Q: What does r²SCAN+rVV10 give for YAuSnSeS₂ (space group Cmcm)?
A: The average Bader charge of Y is 2.02 e, the average Bader charge of Au is -0.05 e, the average Bader charge of Sn is 1.10 e, the average Bader charge of Se is -1.04 e and the average Bader charge of S is -1.01 e.

Q: What does r²SCAN give for TaCoGa (space group P-6m2)?
A: The average Bader charge of Ta is 1.03 e, the average Bader charge of Co is -0.67 e and the average Bader charge of Ga is -0.36 e.